Calculated properties

Os2Lu5O12 [C2/m, #12] by r2SCAN → energy above hull 0.0 meV/atom, cohesive energy 6.73 eV/atom, density 10.14 g/cm³, formation energy with spin-orbit coupling -2.943 eV/atom
ScCe2Cs3Te6 [C2/m, #12] by r²SCAN+rVV10 → band centre from the valence band top (filled shells, Sc 3d) -2.25 eV, electrons per atom (filled shells, Te 5s) 1.7, band centre from the valence band top (filled shells, Te 5s) -10.65 eV, electrons per atom (filled shells, Te 5p) 4.8, band centre from the valence band top (filled shells, Te 5p) -2.12 eV
non-crystalline 72ZrO2–28SiO2 (mol%) by r²SCAN+rVV10 (remark: a learned potential made the glass; this method failed its lab check; its conductivities tend to be low) → Allen-Feldman thermal conductivity (600 K) 1.04 W/(m K)
Hf3GeO8 [I-42m, #121], native germanium interstitial by HSE06 → transition level above valence band (+4/+2) 3.24 eV, transition level below conduction band (+4/+2) 3.15 eV, transition level above valence band (+2/0) 3.74 eV, transition level below conduction band (+2/0) 2.64 eV, transition level above valence band (0/-2) 4.42 eV, transition level below conduction band (0/-2) 1.96 eV
TaAgZnIn [P4mm] by HSE06 → volume 17.6 Å³/atom
Si4CSn2Ge [P1], Cm order with 100% unlike pairs by optB88-vdW → calculated band gap 0.00 eV
LaAlO3/YGaO3 heterojunction (substrate: YGaO3(001)) by a dielectric-dependent hybrid with spin–orbit coupling (remark: this method failed a lab check: barrier for electrons) → electron barrier from the first layer into the second 0.614 eV
Pb3BiV3O12 [Cc] by revTPSS → calculated band gap 2.65 eV
Mo15In3S19 [P2_1/m, #11] by r2SCAN (remark: the magnetic order is undecided) → largest atomic moment 0.09 μB, magnetisation 0.01 T, size of the spin polarisation at Fermi level 8 %, lead of parallel spins over the best other order 1 meV per magnetic atom
CrNiAgF6 [P-31c, #163] by r²SCAN+U → mean spins with what they induce (Ni) 2 μB, mean spins with what they induce (Cr) 3 μB
SnTl2Te5 [I4/mcm, #140] by r²SCAN+rVV10 → magnetic moment 0.00 μB/atom
In4BiAgS8 [R3m, #160] by r2SCAN → highest polar longitudinal frequency 342 cm-1